Calculated properties

compound, symmetry, case, method, result
orthorhombic Co1 La2 Zr1, "Pnma, #62", -, DFT-r2SCAN, calculated energy band gap 0.00 eV
triclinic Ca2 Mo1 O6 Ti1, "P-1, #2", -, r2SCAN+U, elastic constant C24 1.2 GPa; elastic constant C25 -2.1 GPa; elastic constant C26 -10.4 GPa; elastic constant C34 -10.9 GPa; elastic constant C35 0.1 GPa; elastic constant C36 0.4 GPa
tetragonal In5 La1 Zn1, "P4/mmm, #123", "(001) face, top layer 2 In, then Zn", DFT-r2SCAN, E_vac − EF 4.27 eV
tetragonal Ag3 Ni1, "P4/mmm, #123", -, DFT-HSE06, θD from elastic constants 233.6 K
orthorhombic Mn1 Rh5 Sc6, "Immm, #71", -, DFT-r2SCAN, magnetic moment 0.35 μB per atom
tetragonal Bi3 O2 Se3, "I4/mmm, #139", "(001) face, top layer Se, then Bi", r2SCAN+rVV10, surface energy 0.28 J/m²
tetragonal Al1 Ge3 Rh4 Y2, "P-4m2, #115", -, DFT-r2SCAN, "free-carrier plasma frequency 4.06 eV; √⟨v_F²⟩ 3.74 ×10⁵ m/s; product of resistivity and mean free path 12.9 ×10⁻¹⁶ Ω m²; lowest plasma frequency ωp 3.10 eV; ωp,max 4.47 eV; ρλ product along the best axis 11.1 ×10⁻¹⁶ Ω m²"
Fm-3m NbC(100) on Pnma BiCuS2(001), -, -, r2SCAN+rVV10, d_min (film–substrate) 1.96 Å